Na3CoGa3O8 (R-3m) by r2SCAN+U -> other spins edge below the valence band top 0.15 eV, other spins edge above the conduction band bottom 0.27 eV
PuZrF7 (P21) by r2SCAN+U -> other spins edge below the valence band top 4.11 eV, other spins edge above the conduction band bottom 1.10 eV
C<sub>6</sub>CuFeN<sub>6</sub>Rb<sub>2</sub> (I4/mmm, #139) by r²SCAN -> other spins edge below the valence band top 0.02 eV, other spins edge above the conduction band bottom 3.06 eV
AgCl<sub>6</sub>Ra<sub>2</sub> (P2<sub>1</sub>/c, #14) by r2SCAN+rVV10 -> other spins edge below the valence band top 0.25 eV, other spins edge above the conduction band bottom 4.15 eV
FeInNpO<sub>6</sub> (P4<sub>2</sub>nm, #102) by r2SCAN+U -> other spins edge below the valence band top 0.33 eV, other spins edge above the conduction band bottom 0.21 eV
CaCrF<sub>6</sub>K (P-31c, #163) by r2SCAN+U -> other spins edge below the valence band top 2.32 eV, other spins edge above the conduction band bottom 0.83 eV
F<sub>7</sub>PuTl<sub>3</sub> (Cm, #8) by r2SCAN+U -> other spins edge below the valence band top 0.31 eV, other spins edge above the conduction band bottom 0.93 eV
Ba<sub>2</sub>O<sub>6</sub>Rb<sub>3</sub>U (C2/m, #12) by r2SCAN+U -> other spins edge below the valence band top 1.34 eV, other spins edge above the conduction band bottom 0.01 eV
Br<sub>5</sub>FRb<sub>2</sub>U (Cm, #8) by r2SCAN+U -> other spins edge below the valence band top 1.06 eV, other spins edge above the conduction band bottom 0.86 eV
C<sub>14</sub>H<sub>16</sub>CuF<sub>6</sub>N<sub>8</sub>O<sub>6</sub>S<sub>2</sub> (P-1, #2) by r2SCAN+rVV10 -> other spins edge below the valence band top 0.30 eV, other spins edge above the conduction band bottom 2.51 eV
EuGaO<sub>12</sub>Rb<sub>2</sub>Si<sub>4</sub> (C2/c, #15) by r²SCAN -> other spins edge below the valence band top 0.70 eV, other spins edge above the conduction band bottom 3.63 eV
C<sub>4</sub>H<sub>6</sub>CuO<sub>6</sub> (P2<sub>1</sub>/c, #14) by r2SCAN+rVV10 -> other spins edge below the valence band top 0.08 eV, other spins edge above the conduction band bottom 2.86 eV
AmCrO<sub>3</sub> (Pnma, #62) by r2SCAN+U -> other spins edge below the valence band top 1.13 eV, other spins edge above the conduction band bottom 1.52 eV
Mn2Am3Sb3O14 (R-3m) by r2SCAN+U -> other spins edge below the valence band top 1.50 eV, other spins edge above the conduction band bottom 0.33 eV
NaPu(PO4)2 (C2/m) by r2SCAN+U -> other spins edge below the valence band top 0.13 eV, other spins edge above the conduction band bottom 0.53 eV
Al<sub>3</sub>B<sub>4</sub>GdO<sub>12</sub> (R32, #155) by r²SCAN -> other spins edge below the valence band top 0.01 eV, other spins edge above the conduction band bottom 1.46 eV